First-principles data

MnSbSe$_2$Br in Pnma, orthorhombic
functional: r²SCAN+rVV10
stiffness matrix element C$_{44}$: 30.2 GPa
stiffness matrix element C$_{55}$: 21.4 GPa
stiffness matrix element C$_{66}$: 21.7 GPa

CaHfN$_2$ in R$\bar{3}$m, rhombohedral
functional: r²SCAN
stiffness matrix element C$_{11}$: 398 GPa
stiffness matrix element C$_{12}$: 87.6 GPa
stiffness matrix element C$_{13}$: 73.2 GPa
stiffness matrix element C$_{33}$: 370 GPa
stiffness matrix element C$_{44}$: 123 GPa
stiffness matrix element C$_{14}$: 3.8 GPa

CaMgOS in Pca2$_1$, orthorhombic
functional: r²SCAN
stiffness matrix element C$_{44}$: 39.8 GPa
stiffness matrix element C$_{55}$: 34.6 GPa
stiffness matrix element C$_{66}$: 38.7 GPa

Sr2AgIn2 in C2/m
functional: r²SCAN
stiffness matrix element C$_{46}$: 1.5 GPa